Calculated properties

We ran r2SCAN on Hf4CoNiP2 in Pm and found that its partial DOS of Hf 5d states at EF per eV and Hf atom is 0.62, its partial DOS of Co 3d states at EF per eV and Co atom is 0.63, its partial DOS of Ni 3d states at EF per eV and Ni atom is 0.38 and its partial DOS of P 3p states at EF per eV and P atom is 0.10.
When copper barium tin sulfide in P3121, #152 (T/K = 300) is calculated with r2SCAN, the 100 × F_cubic/F_harmonic at classical thermal displacements is 22, the % of heat-carrying phonon scattering from 4ph processes is 9 and the percentage contribution of tunneling to thermal conductivity is 10.
We ran r2SCAN on KNpTiO5 in C2/c and found that its E above hull is 67 meV/atom, its E_coh is 6.10 eV/atom, its density ρ is 5.15 g/cm³ and its formation energy with SOC is -3.104 eV/atom.
When Pd12ZrLa3 in P4/mmm, #123 is calculated with r2SCAN, the average Bader volume of La is 18.0 Å3, the average Bader volume of Zr is 12.8 Å3 and the average Bader volume of Pd is 18.3 Å3.
When AlGa3P3As in Pmm2, #25 is calculated with RS-DDH, the calculated direct gap Eg,dir is 2.120 eV.
We ran r2SCAN + SOC on mobile holes (h⁺) in baddeleyite (zirconium oxide) and found that its thermoelectric power (TEP) at 300 K with doping of 1e+18 per cubic centimetre is 687 μV/K, its thermoelectric power (TEP) at 300 K with doping of 1e+19 per cubic centimetre is 489 μV/K, its thermoelectric power (TEP) at 300 K with doping of 1e+20 per cubic centimetre is 293 μV/K and its thermoelectric power (TEP) at 300 K with doping of 1e+21 per cubic centimetre is 106 μV/K.
We ran r2SCAN+rVV10 with HSE06 band edges on interstitial hydrogen in Ga3CuAs2Te2 in P-4m2, #115 (at the chemical potential limit most favorable to the defect) and found that its E_form (EF at midgap) is 1.92 eV.
When TlY2AgS4 in Cmcm is calculated with r2SCAN, the volume is 24.2 Å3/atom.
When GaPdHf in P-62c, #190 is calculated with r2SCAN, the Im ε_inter at ħω = 3 eV is 15 and the Im ε_inter at ħω = 5 eV is 11.
We ran r2SCAN on GaPd4Ba2As3 in P-4m2, #115 and found that its wavelength of the reflectance dip is 460 nm and its reflectivity at the dip wavelength is 25 %.
When N vacancy in ScWN3 in P21/m (site 2e at 0.78 0.25 0.76) is calculated with r2SCAN with HSE06 band edges (remark: further charges may be stable), the no. of unpaired e⁻ (charge +3) is 0.00, the no. of unpaired e⁻ (charge +2) is 1 and the no. of unpaired e⁻ (charge +1) is 0.00.
We ran r2SCAN+U and HSE06 on Cr4OF11 in P1 and found that its maximum longitudinal piezoelectric modulus e is 0.08 C/m2, its maximum longitudinal piezoelectric strain coefficient is 0.5 pC/N, its highest piezoelectric d constant for shear deformation is 1.0 pC/N, its magnitude of dh is 0.7 pC/N, its maximum g33 over all directions is 10.7 mV m/N and its max. thickness-mode k² is 0.1 %.
When Sn2TiHf5 in I4/mmm, #139 is calculated with RPA@r2SCAN, the ΔEf is -0.27 eV/atom.
We ran r2SCAN+rVV10 on Ir2RhBa8 in C2/m, #12 and found that its ρ × λ (worst axis) is 50.0 ×10⁻¹⁶ Ω m² and its transport spin polarization is 9 %.
We ran r2SCAN + SOC on conduction-band electrons in Cu2Bi2O2SeS in P4mm, #99 (remark: The undoped crystal's own electrons and holes change the coefficient by 10 μV/K or more up to 10¹⁹ per cm³ at 600 K and up to 10¹⁹ at 900 K, and the second set's often at heavier doping and lower temperature too. Those values hang on the gap, and on giving electrons and holes the same relaxation time. r2SCAN usually makes a gap too narrow. HSE06 gives these bands a gap of 0.82 eV) and found that its peak thermoelectric power factor per relaxation time at 300 K for a thermopower magnitude of 100 μV/K or more is 2.8 ×10¹⁰ W/(m K² s) and its peak thermoelectric power factor per relaxation time at 600 K for a thermopower magnitude of 100 μV/K or more is 14 ×10¹⁰ W/(m K² s).
We ran r2SCAN on Al2Co2Ge in C2/m, #12 and found that its electronic density of states near the Fermi level (within about 0.4 eV) is 0.591 states/eV per atom and its maximum zone-centre phonon frequency ω_max of the modelled cell is 390.1 cm^-1.